| Formula | Symmetry | Case | Functional | Remark | Result |
|---|---|---|---|---|---|
| Ta4MoSi3C8 | P3m1 | Ge substituting for C (site 4 of 8), 1 in 24 | r2SCAN+D3(BJ) | - | density of states within about 0.4 eV of the Fermi level 0.343 states/eV per atom |
| KRhGeS4 | Imma | - | LDA | doubtful: it includes the strain energy of another functional's geometry | formation energy -0.75 eV/atom |
| orthorhombic Sr3In2As4 | Pnnm | T = 600 K | r2SCAN+rVV10 | - | median speed (heat carriers along the best direction) 1.8 km/s; median lifetime (heat carriers along the best direction) 4.8 ps |
| Y2NiPt3Si4 | P-4m2 | - | r²SCAN | metallic, and in good metals electrons carry most of the heat | bulk over shear modulus 2.94; longitudinal sound speed 5.04 km/s; transverse sound speed 2.44 km/s; mean sound speed 2.74 km/s; Debye temperature 319 K; minimum lattice thermal conductivity 0.85 W/(m K) |
| triclinic BiGeS4 | P-1 | - | r²SCAN | - | calculated band gap 2.08 eV |
| AlSbO4 | P-421m | Si on Al's site | r2SCAN+rVV10, against HSE06's band edges | - | defect's donor level, below the conduction-band bottom 0.23 eV; defect's deepest level, from the nearer band edge 0.23 eV |
| triclinic C14H22CoN4O12 | P-1 | - | r2SCAN+rVV10 | - | Curie Weiss temperature -0.98 K |
| cubic Rb2HgF6 | Fm-3m | - | r²SCAN | - | density of states within about 0.2 eV of the Fermi level 0.960 states/eV per atom |